triclinic Cu3MgO14V4 (P1) by r2SCAN+U+rVV10 (remark: without scattering by spins) => a-axis lattice thermal conductivity κ_lat at 300 K (r2SCAN+U, phonon BTE) 1.11 W/m·K, lattice thermal conductivity along the b axis at 300 K (BTE, r2SCAN+U) 1.17 W/m·K, lattice thermal conductivity along the c axis at 300 K (BTE, r2SCAN+U) 1.41 W/m·K, average lattice thermal conductivity of the isotopically pure crystal at 300 K (BTE, r2SCAN+U) 1.17 W/m·K, maximum directional κ_L at 300 K from the r2SCAN+U phonon Boltzmann transport equation 1.43 W/m·K
Zn2VO4 (Imma) by r2SCAN+U (remark: without scattering by spins) => a-axis lattice thermal conductivity κ_lat at 300 K (r2SCAN+U, phonon BTE) 8.65 W/m·K, lattice thermal conductivity along the b axis at 300 K (BTE, r2SCAN+U) 6.08 W/m·K, lattice thermal conductivity along the c axis at 300 K (BTE, r2SCAN+U) 5.75 W/m·K, maximum directional κ_L at 300 K from the r2SCAN+U phonon Boltzmann transport equation 8.65 W/m·K, average lattice thermal conductivity of the isotopically pure crystal at 300 K (BTE, r2SCAN+U) 6.89 W/m·K
rhombohedral B2NiO6Sn (R-3) by r2SCAN+U (remark: without scattering by spins) => a-axis lattice thermal conductivity κ_lat at 300 K (r2SCAN+U, phonon BTE) 18.33 W/m·K, lattice thermal conductivity along the b axis at 300 K (BTE, r2SCAN+U) 18.33 W/m·K, lattice thermal conductivity along the c axis at 300 K (BTE, r2SCAN+U) 14.60 W/m·K, maximum directional κ_L at 300 K from the r2SCAN+U phonon Boltzmann transport equation 18.33 W/m·K, average lattice thermal conductivity of the isotopically pure crystal at 300 K (BTE, r2SCAN+U) 17.81 W/m·K